[r2SCAN+U] molybdenum(III) oxide in R-3c: computed band gap with spin-orbit coupling = 3.38 eV
[DFT-HSE06] AuGe13Si17P in P1: computed band gap with spin-orbit coupling = 0.00 eV
[DFT-HSE06] LaIn3Te4 in R-3m: computed band gap with spin-orbit coupling = 0.00 eV
[DFT-HSE06] Ge5As2Te8 in C2/m: computed band gap with spin-orbit coupling = 0.00 eV
[DFT-r2SCAN] ZrTaRu2 in P4/mmm: computed band gap with spin-orbit coupling = 0.00 eV
[DFT-r2SCAN] La2IrPd3Si4 in P-4m2: computed band gap with spin-orbit coupling = 0.00 eV
[DFT-r2SCAN] Ta4Nb2Si3C3 in C2/c: computed band gap with spin-orbit coupling = 0.00 eV
[DFT-r2SCAN] Ca2Pt2Sn in Immm: computed band gap with spin-orbit coupling = 0.00 eV
[DFT-HSE06] Pd2SbTe3 in P-3m1: computed band gap with spin-orbit coupling = 0.00 eV
[DFT-HSE06] Sc2BiSb in R-3m: computed band gap with spin-orbit coupling = 0.00 eV
[DFT-HSE06] vulcanite copper monotelluride in Pmmn: computed band gap with spin-orbit coupling = 0.00 eV
[r2SCAN+rVV10] CsTl6Bi2 in P4/mmm: computed band gap with spin-orbit coupling = 0.00 eV
[DFT-r2SCAN] Au4In2Bi in C2/c: computed band gap with spin-orbit coupling = 0.00 eV
[DFT-HSE06] B8O in C2/m: computed band gap with spin-orbit coupling = 3.29 eV
[DFT-r2SCAN] La2PtZnIn in P2_1/m: computed band gap with spin-orbit coupling = 0.00 eV
[DFT-r2SCAN] Ti4VIr3 in I4/mmm: computed band gap with spin-orbit coupling = 0.00 eV
[r2SCAN+rVV10] Ba6Au3IBr2 in C2/m: computed band gap with spin-orbit coupling = 0.09 eV
[DFT-HSE06] Li2Ta3N5 in C2/m: computed band gap with spin-orbit coupling = 0.00 eV
[DFT-HSE06] InN1−xAsx (x = 0.021) in P6_3mc, configurationally random alloy: computed band gap with spin-orbit coupling = 0.54 eV, computed gap bowing = 6.01 eV, bowing with spin-orbit coupling = 6.67 eV